1. NiSn2 (Cmce), Sn-119 Moessbauer spectrometry: r2SCAN meta-GGA ⟨δ⟩ relative to CaSnO3 or SnO2 2.10 mm/s
2. Zr2AlSn3 (Amm2), Sn-119 Moessbauer spectrometry: r2SCAN meta-GGA ⟨δ⟩ relative to CaSnO3 or SnO2 1.94 mm/s
3. CoInSn3 (C2/m), Sn-119 Moessbauer spectrometry: r2SCAN meta-GGA ⟨δ⟩ relative to CaSnO3 or SnO2 2.32 mm/s
4. La2Ga3Sn3 (Pmmm), 119Sn Mössbauer spectrum: r2SCAN meta-GGA ⟨δ⟩ relative to CaSnO3 or SnO2 2.29 mm/s
5. Ba2AgIn3Sn4 (P-4m2), Sn-119 Moessbauer spectrometry: r2SCAN meta-GGA ⟨δ⟩ relative to CaSnO3 or SnO2 2.22 mm/s